Computed values

At the Boltzmann equation in r²SCAN+rVV10 level, Cs1 K1 Pd2 Se4 [C2221] (temperature: 300) shows a mode-averaged phonon linewidth normalized by frequency at 300 K in r2SCAN with van der Waals corrections of 9.2 %.